We ran r2SCAN+rVV10 with HSE06 band edges on a Te-on-Zn antisite defect in ordered Cd0.5Zn0.5Te (space group R3m) and found that its ZPL (h⁺ capture at q = -1) is 1.16 eV, its E_rel (h⁺ capture at q = -1) is 0.65 eV, its average phonon energy for hole capture in charge state -1 is 10 meV, its lower limit of the Huang-Rhys parameter for hole capture at q = -1 is 68.3, its classical activation energy for non-radiative capture of a hole by the defect with charge -1 is 0.10 eV and its emission peak energy for radiative hole capture in charge state -1 is 0.50 eV.
When Ni at the Cd position in CdSiSb2 (space group I-42d) is calculated with r2SCAN+rVV10 with HSE06 band edges, the zero-phonon transition energy for electron capture by the q = 0 defect is 0.64 eV, the reorganisation energy λ for electron capture by a centre of charge 0 is 0.08 eV, the peak emission energy E_em for electron capture at charge 0 (if radiative) is 0.57 eV and the emission bandwidth at 300 K for electron capture by a center of charge 0 is 0.15 eV.
We ran r2SCAN+rVV10 with HSE06 band edges on interstitial Sb in SbPS4 (space group P-1) (remark: further charges may be stable) and found that its ZPL (h⁺ capture at q = -1) is 1.45 eV, its E_rel (h⁺ capture at q = -1) is 0.45 eV, its emission peak energy for radiative hole capture in charge state -1 is 0.99 eV and its FWHM at 300 K of the luminescence from hole capture by a centre of charge -1 is 0.38 eV.
We ran r2SCAN+rVV10 with HSE06 band edges on a S interstitial in TiTlLi3S4 (space group P-43m) and found that its ZPL (h⁺ capture at q = -2) is 2.40 eV, its E_rel (h⁺ capture at q = -2) is 0.57 eV, its emission peak energy for radiative hole capture in charge state -2 is 1.83 eV and its FWHM at 300 K of the luminescence from hole capture by a centre of charge -2 is 0.42 eV.
We ran r2SCAN+rVV10 with HSE06 band edges on a vacant O site in V2O5 (space group C2/m) (Wyckoff site 4i, x = 0.15, y = 0, z = 0.48) (remark: further charges may be stable) and found that its ZPL (h⁺ capture at q = +1) is 2.52 eV, its E_rel (h⁺ capture at q = +1) is 0.64 eV, its average phonon energy for hole capture in charge state +1 is 94 meV, its lower limit of the Huang-Rhys parameter for hole capture at q = +1 is 6.8, its classical activation energy for non-radiative capture of a hole by the defect with charge +1 is 1.39 eV and its emission peak energy for radiative hole capture in charge state +1 is 1.88 eV.
When La at the Ba position in Ta2BaO6 (space group P-31m) is calculated with r2SCAN with HSE06 band edges, the ZPL (h⁺ capture at q = 0) is 4.55 eV, the E_rel (h⁺ capture at q = 0) is 1.42 eV, the average phonon energy for hole capture in charge state 0 is 55 meV, the classical activation energy for non-radiative capture of a hole by the defect with charge 0 is 1.73 eV, the emission peak energy for radiative hole capture in charge state 0 is 3.13 eV and the FWHM at 300 K of the luminescence from hole capture by a centre of charge 0 is 0.74 eV.
We ran r2SCAN with HSE06 band edges on N at the O position in GeSe2O6 (space group P21/c) (on the 4e position, fractional coordinates 0.28, 0.16, 0.98) and found that its zero-phonon transition energy for electron capture by the q = 0 defect is 3.30 eV, its reorganisation energy λ for electron capture by a centre of charge 0 is 1.13 eV, its average vibrational quantum for electron capture by a centre of charge 0 is 60 meV, its lower limit on the Huang–Rhys factor for electron capture by a center of charge 0 is 18.7, its classical electron capture barrier for charge state 0 is 1.04 eV and its peak emission energy E_em for electron capture at charge 0 (if radiative) is 2.17 eV.
We ran r2SCAN with HSE06 band edges on a Ta interstitial in M'-type TaLuO4 and found that its ZPL (h⁺ capture at q = +4) is 3.01 eV, its E_rel (h⁺ capture at q = +4) is 1.28 eV, its average phonon energy for hole capture in charge state +4 is 57 meV, its lower limit of the Huang-Rhys parameter for hole capture at q = +4 is 22.4 and its emission peak energy for radiative hole capture in charge state +4 is 1.74 eV.
When a S interstitial in ordered Cd0.25Zn0.75S (space group P-43m) is calculated with r2SCAN with HSE06 band edges, the zero-phonon transition energy for electron capture by the q = +1 defect is 2.26 eV, the reorganisation energy λ for electron capture by a centre of charge +1 is 0.36 eV, the average vibrational quantum for electron capture by a centre of charge +1 is 41 meV, the lower limit on the Huang–Rhys factor for electron capture by a center of charge +1 is 8.8, the classical electron capture barrier for charge state +1 is 2.49 eV and the peak emission energy E_em for electron capture at charge +1 (if radiative) is 1.90 eV.
We ran r2SCAN with HSE06 band edges on S on O's site in AuAsO4 (space group C2/c) (site 8f at 0.02 0.23 0.07) and found that its zero-phonon transition energy for electron capture by the q = +1 defect is 2.86 eV, its reorganisation energy λ for electron capture by a centre of charge +1 is 0.39 eV, its average vibrational quantum for electron capture by a centre of charge +1 is 52 meV, its lower limit on the Huang–Rhys factor for electron capture by a center of charge +1 is 7.5, its classical electron capture barrier for charge state +1 is 3.91 eV and its peak emission energy E_em for electron capture at charge +1 (if radiative) is 2.47 eV.
When a vacant N site in LaCN2F (space group Cmcm) is calculated with r2SCAN with HSE06 band edges, the ZPL (h⁺ capture at q = 0) is 3.31 eV, the E_rel (h⁺ capture at q = 0) is 0.98 eV, the average phonon energy for hole capture in charge state 0 is 117 meV, the classical activation energy for non-radiative capture of a hole by the defect with charge 0 is 1.38 eV, the emission peak energy for radiative hole capture in charge state 0 is 2.33 eV and the FWHM at 300 K of the luminescence from hole capture by a centre of charge 0 is 0.81 eV.
We ran r2SCAN with HSE06 band edges on Mn on Y's site in cubic Y2O3 (space group Ia-3) (site 8a at 0 0 0) and found that its ZPL (h⁺ capture at q = -1) is 3.06 eV, its E_rel (h⁺ capture at q = -1) is 1.38 eV, its average phonon energy for hole capture in charge state -1 is 44 meV, its lower limit of the Huang-Rhys parameter for hole capture at q = -1 is 31.5, its classical activation energy for non-radiative capture of a hole by the defect with charge -1 is 0.50 eV and its emission peak energy for radiative hole capture in charge state -1 is 1.67 eV.
We ran r2SCAN with HSE06 band edges on Y vacancy in YScO2Se (space group P21/m) (remark: further charges may be stable) and found that its zero-phonon transition energy for electron capture by the q = -2 defect is 2.31 eV, its reorganisation energy λ for electron capture by a centre of charge -2 is 0.70 eV, its average vibrational quantum for electron capture by a centre of charge -2 is 28 meV, its lower limit on the Huang–Rhys factor for electron capture by a center of charge -2 is 24.8, its classical electron capture barrier for charge state -2 is 0.94 eV and its peak emission energy E_em for electron capture at charge -2 (if radiative) is 1.62 eV.
We ran r2SCAN with HSE06 band edges on an O interstitial in Bi4Ge3O12 (space group I-43d) (remark: further charges may be stable) and found that its zero-phonon transition energy for electron capture by the q = 0 defect is 2.98 eV and its reorganisation energy λ for electron capture by a centre of charge 0 is 2.89 eV.
We ran r2SCAN with HSE06 band edges on Al at the Ti position in Ti2Ba3O7 (space group Fmm2) and found that its zero-phonon transition energy for electron capture by the q = 0 defect is 2.92 eV, its reorganisation energy λ for electron capture by a centre of charge 0 is 1.12 eV, its average vibrational quantum for electron capture by a centre of charge 0 is 54 meV, its lower limit on the Huang–Rhys factor for electron capture by a center of charge 0 is 20.8, its classical electron capture barrier for charge state 0 is 0.73 eV and its peak emission energy E_em for electron capture at charge 0 (if radiative) is 1.81 eV.
We ran r2SCAN with HSE06 band edges on O vacancy in BaZrO3 (space group I4/mcm) (site 4a at 0 0 0.25) (remark: further charges may be stable) and found that its ZPL (h⁺ capture at q = +1) is 3.40 eV, its average phonon energy for hole capture in charge state +1 is 51 meV and its emission peak energy for radiative hole capture in charge state +1 is 2.29 eV.
When Zr on Tb's site in Tb3WO6(BO3) (space group P63) is calculated with r2SCAN with HSE06 band edges (remark: further charges may be stable), the ZPL (h⁺ capture at q = 0) is 3.95 eV, the E_rel (h⁺ capture at q = 0) is 0.93 eV, the average phonon energy for hole capture in charge state 0 is 76 meV, the lower limit of the Huang-Rhys parameter for hole capture at q = 0 is 12.3, the classical activation energy for non-radiative capture of a hole by the defect with charge 0 is 2.43 eV and the emission peak energy for radiative hole capture in charge state 0 is 3.01 eV.
When a Te-on-In antisite defect in In2Te2Se (space group Cc) (4a position with (x, y, z) = (0.05, 0.26, 0.51)) is calculated with r2SCAN+rVV10 with HSE06 band edges, the zero-phonon transition energy for electron capture by the q = 0 defect is 0.83 eV, the reorganisation energy λ for electron capture by a centre of charge 0 is 0.39 eV, the average vibrational quantum for electron capture by a centre of charge 0 is 15 meV, the lower limit on the Huang–Rhys factor for electron capture by a center of charge 0 is 26.0, the classical electron capture barrier for charge state 0 is 0.12 eV and the peak emission energy E_em for electron capture at charge 0 (if radiative) is 0.44 eV.
We ran r2SCAN with HSE06 band edges on As at the Si position in sinoite (Si2ON2) (remark: further charges may be stable) and found that its ZPL (h⁺ capture at q = -1) is 3.53 eV, its E_rel (h⁺ capture at q = -1) is 1.28 eV, its average phonon energy for hole capture in charge state -1 is 72 meV, its lower limit of the Huang-Rhys parameter for hole capture at q = -1 is 17.8, its classical activation energy for non-radiative capture of a hole by the defect with charge -1 is 0.99 eV and its emission peak energy for radiative hole capture in charge state -1 is 2.25 eV.
We ran DD-RSH-CAM on B at the Zr position in ordered Hf0.5Zr0.5O2 (space group P21) and found that its zero-phonon transition energy for electron capture by the q = 0 defect is 4.68 eV, its average vibrational quantum for electron capture by a centre of charge 0 is 59 meV and its emission bandwidth at 300 K for electron capture by a center of charge 0 is 0.81 eV.
We ran r2SCAN with HSE06 band edges on N at the O position in B-type Sc2O3 (space group C2/m) (2a position with (x, y, z) = (0, 0, 0)) (remark: further charges may be stable) and found that its zero-phonon transition energy for electron capture by the q = 0 defect is 3.58 eV.
We ran r2SCAN with HSE06 band edges on Sn vacancy in TiSn7O16 (space group Immm) (site 4i at 0 0 0.25) and found that its ZPL (h⁺ capture at q = -1) is 1.80 eV.
We ran r2SCAN with HSE06 band edges on a vacant Ag site in GaZn2AgO4 (space group I-42m) (remark: further charges may be stable) and found that its zero-phonon transition energy for electron capture by the q = 0 defect is 0.81 eV, its reorganisation energy λ for electron capture by a centre of charge 0 is 0.64 eV, its average vibrational quantum for electron capture by a centre of charge 0 is 51 meV, its lower limit on the Huang–Rhys factor for electron capture by a center of charge 0 is 12.6 and its classical electron capture barrier for charge state 0 is 0.01 eV.
When an Y interstitial in YRbO2 (space group R-3m) is calculated with r2SCAN with HSE06 band edges (remark: further charges may be stable), the ZPL (h⁺ capture at q = +1) is 3.61 eV, the E_rel (h⁺ capture at q = +1) is 0.66 eV, the average phonon energy for hole capture in charge state +1 is 53 meV, the classical activation energy for non-radiative capture of a hole by the defect with charge +1 is 3.31 eV, the emission peak energy for radiative hole capture in charge state +1 is 2.95 eV and the FWHM at 300 K of the luminescence from hole capture by a centre of charge +1 is 0.50 eV.
When Hf at the Ta position in TaLiF6 (space group R-3) is calculated with r2SCAN with HSE06 band edges (remark: further charges may be stable), the zero-phonon transition energy for electron capture by the q = 0 defect is 4.62 eV, the average vibrational quantum for electron capture by a centre of charge 0 is 37 meV, the lower limit on the Huang–Rhys factor for electron capture by a center of charge 0 is 60.3, the classical electron capture barrier for charge state 0 is 0.64 eV and the peak emission energy E_em for electron capture at charge 0 (if radiative) is 2.39 eV.
We ran r2SCAN with HSE06 band edges on a Se-on-Si antisite defect in AgLa3SiSe7 (space group P63) and found that its ZPL (h⁺ capture at q = -1) is 1.50 eV, its E_rel (h⁺ capture at q = -1) is 0.58 eV, its average phonon energy for hole capture in charge state -1 is 14 meV, its lower limit of the Huang-Rhys parameter for hole capture at q = -1 is 42.0, its classical activation energy for non-radiative capture of a hole by the defect with charge -1 is 0.37 eV and its emission peak energy for radiative hole capture in charge state -1 is 0.92 eV.
We ran r2SCAN with HSE06 band edges on Ba on Cs's site in cubic perovskite CsCaF3 (space group Pm-3m) (remark: further charges may be stable) and found that its ZPL (h⁺ capture at q = 0) is 8.19 eV, its E_rel (h⁺ capture at q = 0) is 1.75 eV, its average phonon energy for hole capture in charge state 0 is 29 meV, its lower limit of the Huang-Rhys parameter for hole capture at q = 0 is 60.6, its classical activation energy for non-radiative capture of a hole by the defect with charge 0 is 5.94 eV and its emission peak energy for radiative hole capture in charge state 0 is 6.44 eV.
When P at the C position in B4C (space group Cm) (2a position with (x, y, z) = (0.2, 0, 0.99)) is calculated with r2SCAN with HSE06 band edges, the ZPL (h⁺ capture at q = -1) is 2.91 eV, the E_rel (h⁺ capture at q = -1) is 0.76 eV, the average phonon energy for hole capture in charge state -1 is 68 meV, the lower limit of the Huang-Rhys parameter for hole capture at q = -1 is 11.2, the classical activation energy for non-radiative capture of a hole by the defect with charge -1 is 1.52 eV and the emission peak energy for radiative hole capture in charge state -1 is 2.15 eV.
When a vacant H site in KNa2O2H (space group I4mm) is calculated with r2SCAN with HSE06 band edges (remark: further charges may be stable), the zero-phonon transition energy for electron capture by the q = 0 defect is 2.09 eV, the reorganisation energy λ for electron capture by a centre of charge 0 is 1.11 eV, the average vibrational quantum for electron capture by a centre of charge 0 is 39 meV, the lower limit on the Huang–Rhys factor for electron capture by a center of charge 0 is 28.4, the classical electron capture barrier for charge state 0 is 0.22 eV and the peak emission energy E_em for electron capture at charge 0 (if radiative) is 0.98 eV.
When a vacant As site in Ga4HgAs4Se (space group R3m) (3a position with (x, y, z) = (0, 0, 0.05)) is calculated with r2SCAN+rVV10 with HSE06 band edges (remark: further charges may be stable), the ZPL (h⁺ capture at q = -1) is 0.57 eV, the E_rel (h⁺ capture at q = -1) is 0.29 eV, the average phonon energy for hole capture in charge state -1 is 19 meV, the lower limit of the Huang-Rhys parameter for hole capture at q = -1 is 14.8 and the classical activation energy for non-radiative capture of a hole by the defect with charge -1 is 0.07 eV.
We ran r2SCAN+rVV10 with HSE06 band edges on Te vacancy in YCuTe2 (space group P3m1) (site 1b at 1/3 2/3 0.75) (remark: further charges may be stable) and found that its zero-phonon transition energy for electron capture by the q = +2 defect is 0.73 eV, its reorganisation energy λ for electron capture by a centre of charge +2 is 0.26 eV, its average vibrational quantum for electron capture by a centre of charge +2 is 12 meV, its lower limit on the Huang–Rhys factor for electron capture by a center of charge +2 is 21.6, its classical electron capture barrier for charge state +2 is 0.21 eV and its peak emission energy E_em for electron capture at charge +2 (if radiative) is 0.47 eV.
When Li at the Zn position in pyroxene ZnCaGe2O6 is calculated with r2SCAN with HSE06 band edges (remark: further charges may be stable), the zero-phonon transition energy for electron capture by the q = 0 defect is 3.52 eV, the reorganisation energy λ for electron capture by a centre of charge 0 is 1.43 eV, the average vibrational quantum for electron capture by a centre of charge 0 is 55 meV, the lower limit on the Huang–Rhys factor for electron capture by a center of charge 0 is 25.8, the classical electron capture barrier for charge state 0 is 0.77 eV and the peak emission energy E_em for electron capture at charge 0 (if radiative) is 2.09 eV.